DFT results

MgCaSi, (11-20) slab, thickness ≈ 9 Å, indices referred to the ordered cell, Cd substituted for the outermost Mg by DFT (PBEsol) → density of states within about 0.2 eV of the Fermi level 0.598 states/eV per atom
VNbBa2O6 (space group I4/mmm) by r2SCAN+U → calculated least direct gap 0.61 eV